With DFT-r2SCAN, we obtain for Ag5F8 (C2/m) a mean Bader atomic volume of silver of 17.4 Å3 and a mean Bader atomic volume of fluorine of 14.1 Å3.
Calculations on La2NiTiS5 (#36) with DFT-r2SCAN yield a mean Bader atomic volume of lanthanum of 20.0 Å3, a mean Bader atomic volume of nickel of 12.1 Å3, a mean Bader atomic volume of titanium of 9.7 Å3 and a mean Bader atomic volume of sulfur of 24.0 Å3.
With r2SCAN+rVV10, we obtain for C10H15Cl2N3Zn (#2) a mean Bader atomic volume of nitrogen of 12.3 Å3, a mean Bader atomic volume of hydrogen of 6.5 Å3, a mean Bader atomic volume of zinc of 11.1 Å3, a mean Bader atomic volume of carbon of 9.3 Å3 and a mean Bader atomic volume of chlorine of 33.2 Å3.
With DFT-r2SCAN, we obtain for YHfIrO6 (#163) a mean Bader atomic volume of yttrium of 12.8 Å3, a mean Bader atomic volume of hafnium of 10.0 Å3, a mean Bader atomic volume of iridium of 11.3 Å3 and a mean Bader atomic volume of oxygen of 13.8 Å3.
With DFT-r2SCAN, we obtain for Ba2V2Te2O11 (#11) a mean Bader atomic volume of barium of 25.0 Å3, a mean Bader atomic volume of vanadium of 7.7 Å3, a mean Bader atomic volume of tellurium of 17.0 Å3 and a mean Bader atomic volume of oxygen of 16.2 Å3.
With r2SCAN+rVV10, we obtain for Rb2LaScSe4 (#10) a mean Bader atomic volume of rubidium of 28.5 Å3, a mean Bader atomic volume of lanthanum of 21.8 Å3, a mean Bader atomic volume of scandium of 11.5 Å3 and a mean Bader atomic volume of selenium of 38.4 Å3.
Calculations on Na2PuTiSe4 (#10) with DFT-r2SCAN yield a mean Bader atomic volume of sodium of 9.5 Å3, a mean Bader atomic volume of plutonium of 20.4 Å3, a mean Bader atomic volume of titanium of 11.6 Å3 and a mean Bader atomic volume of selenium of 35.1 Å3.
With DFT-r2SCAN, we obtain for Y2VNi9 (#123) a mean Bader atomic volume of yttrium of 12.7 Å3, a mean Bader atomic volume of vanadium of 9.3 Å3 and a mean Bader atomic volume of nickel of 13.3 Å3.
Calculations on YPdGa6 (#123) with DFT-r2SCAN yield a mean Bader atomic volume of yttrium of 17.5 Å3, a mean Bader atomic volume of palladium of 19.6 Å3 and a mean Bader atomic volume of gallium of 18.2 Å3.
With DFT-r2SCAN, we obtain for RhNb3Se6 (#182) a mean Bader atomic volume of rhodium of 15.6 Å3, a mean Bader atomic volume of niobium of 14.4 Å3 and a mean Bader atomic volume of selenium of 23.4 Å3.
With DFT-r2SCAN, we obtain for CrFeB2 (#38) a mean Bader atomic volume of chromium of 8.4 Å3, a mean Bader atomic volume of iron of 9.1 Å3 and a mean Bader atomic volume of boron of 7.7 Å3.
With DFT-r2SCAN, we obtain for TiVS2 (#51) a mean Bader atomic volume of titanium of 10.3 Å3, a mean Bader atomic volume of vanadium of 10.6 Å3 and a mean Bader atomic volume of sulfur of 21.1 Å3.
Calculations on Mn6RuRh (#123) with DFT-r2SCAN yield a mean Bader atomic volume of manganese of 12.3 Å3, a mean Bader atomic volume of ruthenium of 19.0 Å3 and a mean Bader atomic volume of rhodium of 19.0 Å3.
Calculations on CsUI6 (#148) with r2SCAN+U yield a mean Bader atomic volume of cesium of 44.2 Å3, a mean Bader atomic volume of uranium of 20.7 Å3 and a mean Bader atomic volume of iodine of 52.5 Å3.
Calculations on K3NpO2F5 (#88) with r2SCAN+U yield a mean Bader atomic volume of potassium of 19.4 Å3, a mean Bader atomic volume of neptunium of 13.6 Å3, a mean Bader atomic volume of oxygen of 18.2 Å3 and a mean Bader atomic volume of fluorine of 15.6 Å3.
Calculations on In6Sn5 (#12) with DFT-r2SCAN yield a mean Bader atomic volume of indium of 26.4 Å3 and a mean Bader atomic volume of tin of 29.0 Å3.
With DFT-r2SCAN, we obtain for CoNi2Pt6 (#2) a mean Bader atomic volume of cobalt of 9.9 Å3, a mean Bader atomic volume of nickel of 10.2 Å3 and a mean Bader atomic volume of platinum of 16.0 Å3.
Calculations on Ca3Cu2Zn4 (#12) with DFT-r2SCAN yield a mean Bader atomic volume of calcium of 14.7 Å3, a mean Bader atomic volume of copper of 22.1 Å3 and a mean Bader atomic volume of zinc of 24.2 Å3.
With DFT-r2SCAN, we obtain for LaMg11Pd (#12) a mean Bader atomic volume of lanthanum of 29.3 Å3, a mean Bader atomic volume of magnesium of 15.1 Å3 and a mean Bader atomic volume of palladium of 69.5 Å3.
Calculations on Au7Ge (#225) with DFT-r2SCAN yield a mean Bader atomic volume of gold of 18.0 Å3 and a mean Bader atomic volume of germanium of 15.2 Å3.
Calculations on LiTl2MnBr6 (#14) with r2SCAN+U+rVV10 yield a mean Bader atomic volume of lithium of 3.9 Å3, a mean Bader atomic volume of thallium of 30.4 Å3, a mean Bader atomic volume of manganese of 10.9 Å3 and a mean Bader atomic volume of bromine of 34.1 Å3.
With r2SCAN+rVV10, we obtain for C5H4N2O5Pb (#14) a mean Bader atomic volume of lead of 22.3 Å3, a mean Bader atomic volume of carbon of 6.2 Å3, a mean Bader atomic volume of oxygen of 15.6 Å3, a mean Bader atomic volume of nitrogen of 13.4 Å3 and a mean Bader atomic volume of hydrogen of 2.9 Å3.
Calculations on MgFe3B4 (Cmcm) with DFT-r2SCAN yield a mean Bader atomic volume of magnesium of 4.9 Å3, a mean Bader atomic volume of iron of 10.5 Å3 and a mean Bader atomic volume of boron of 8.4 Å3.
Calculations on palladium(II) nitrate (#14) with r2SCAN+rVV10 yield a mean Bader atomic volume of palladium of 16.5 Å3, a mean Bader atomic volume of nitrogen of 5.5 Å3 and a mean Bader atomic volume of oxygen of 12.8 Å3.